* CrOCl (space group Pmmn): r²SCAN+U (remark: the magnetic order is undecided) magnetic moment 3.0 μB/formula unit
* KAg2PS4 (space group I-42m): HSE06 hybrid DFT total magnetic moment per formula unit 0.00 μB
* K11CuSi12O12N12 (space group P1): r²SCAN+rVV10 total spin moment 0.00 μB/formula unit
* cobalt gallium niobium sulfide CoGaNbS5 (space group P-3m1): r²SCAN+rVV10 (remark: the magnetic order is undecided) total magnetic moment per formula unit 0.68 μB
* Li4NH (space group I41/a): r²SCAN+rVV10 magnetic moment 0.00 μB per formula unit
* manganese aluminum germanide MnAlGe (space group P4/nmm): DFT (PBE) magnetic moment 0.00 μB/formula unit
* Ba(BF4)F (space group P3): r²SCAN+rVV10 total magnetic moment 0.00 μB/formula unit
* DySBr (space group Pmmn): rVV10 (remark: other calculations of this phase find no net moment) magnetic moment 5.00 μB per formula unit
* strontium scandium telluride SrSc2Te4 (space group Pnma): r²SCAN+rVV10 magnetic moment 0.00 μB per formula unit
* magnesium cadmium antimonide MgCd2Sb2 (space group P-3m1): r2SCAN meta-GGA total magnetic moment 0.00 μB per formula unit
* titanium nitride TiN (space group P-6m2): r2SCAN meta-GGA (remark: another spin order may be lower) total spin moment per formula unit 0.75 μB
* BaPbCrNbO6 (space group F-43m): r2SCAN meta-GGA (remark: another spin order may be lower) total spin moment per formula unit 3.0 μB
* Ba2SrWO6 (space group R-3): r²SCAN+rVV10 net magnetic moment 0.00 μB per formula unit
* rhodium silicide Rh2Si (space group Pnma): r²SCANh net moment per formula unit 0.4 μB
* beryllium manganese vanadium oxide Be2MnV2O6 (space group Pnnm): PBE+U (remark: another spin order may be lower) net magnetic moment 9.00 μB/formula unit
* ZnGa2SiS6 (space group P2): r²SCAN+rVV10 magnetic moment 0.00 μB per formula unit
* lithium barium yttrium arsenide LiBaYAs2 (space group I-4m2): HSEsol total spin moment 0.00 μB per formula unit
* MgSeO3 (space group Pnma): r²SCAN+rVV10 total spin moment per formula unit 0.00 μB
* As2OS2 (space group P-1): r²SCAN+D4 magnetic moment 0.00 μB per formula unit
* V2S3Te (space group P3m1): DFT (PBEsol) (remark: another spin order may be lower) total magnetic moment 1.92 μB per formula unit
* TlBaPbBiAsF5 (space group Pmn21): rev-vdW-DF2 magnetic moment 0.00 μB per formula unit
* Ta4Ir5 intermetallic (space group Immm): r2SCAN meta-GGA total spin moment per formula unit 0.00 μB
* LiNi6AsP3 (space group P-6m2): DFT (PBE) total spin moment 0.00 μB per formula unit
* HgCd3Ga4As4S4 (space group Pm): r²SCAN+rVV10 total spin moment 0.00 μB per formula unit
* Mn2NiSn3 intermetallic (space group Cmmm): HSE06 hybrid DFT (remark: other calculations of this phase find no net moment) total magnetic moment 8.15 μB per formula unit
* GdNi4In intermetallic (space group F-43m): PBEsol+SOC magnetic moment per formula unit 6.91 μB
* CsSc2InSe4 (space group R-3m): r²SCAN+rVV10 magnetic moment 0.00 μB per formula unit
* monoclinic MnSb2S4 (space group C2/m): r²SCAN+rVV10 magnetic moment 0.00 μB/formula unit
* YCoC2H (space group Amm2): r2SCAN meta-GGA magnetic moment 0.00 μB/formula unit
* AcCuSeO6 (space group P312): AM05+U (remark: another spin order may be lower) magnetic moment per formula unit 2.00 μB
* Ti5Ga2Sn2 intermetallic (space group P21/c): r2SCAN meta-GGA total spin moment 1.83 μB per formula unit
* barium magnesium telluride Ba4Mg21Te5 (space group P321): r²SCAN+rVV10 total spin moment 0.00 μB/formula unit